[r2SCAN] monoclinic Ba2CaSnSe4 (P2/m): unit cell volume (8 atoms) = 253.3 Å³
[rev-vdW-DF2] WTaSe2Te2 (P3m1): unit cell volume (12 atoms) = 284.4 Å³, volume per atom = 23.70 Å³
[r2SCAN] tetragonal ZnIn2GeAs4 (I-42m): unit cell volume = 407.5 Å³, number of atoms in the cell = 16
[LDA] monoclinic Ga4AlAsP2Sb2 (Cm): unit cell volume = 468.7 Å³, number of atoms in the cell = 20
[r2SCAN] rhombohedral SrTcF6 (R-3): unit cell volume (hexagonal axes) = 310.3 Å³, number of formula units Z = 3
[r2SCAN] tetragonal CrSeCl (I41md): unit cell volume (Z = 8) = 524.6 Å³
[r²SCAN+rVV10] Hf2Pt3 (Cmcm): unit cell volume = 347.8 Å³, number of formula units Z = 4
[r2SCAN] orthorhombic Ac3Cu (Pnma): unit cell volume = 599.4 Å³, number of formula units Z = 4
[MACE-MPA-0 (machine-learned potential)] tetragonal CrRu2Ga2 (I4/mmm): unit cell volume (Z = 2) = 138.7 Å³, volume per atom = 13.87 Å³
[PBEsol] monoclinic Na5HCl4 (C2/m): unit cell volume (Z = 2) = 413.2 Å³
[PET-OMat-S (machine-learned potential)] trigonal CaLaPd2As2 (P-3m1): unit cell volume (6 atoms) = 133.7 Å³
[PBEsol] trigonal B3GaAs4 (P3m1): unit cell volume (8 atoms) = 124.2 Å³, volume per atom = 15.52 Å³